Calculated properties

BaMgC4 (Cmmm); PET-MAD-S 1.6 (machine-learned potential); unit cell volume 232.7 Å³; number of formula units Z 2
chalcopyrite ZnGeAs$_{2}$; SevenNet-0 (machine-learned potential); unit cell volume 376.7 Å³; number of formula units Z 4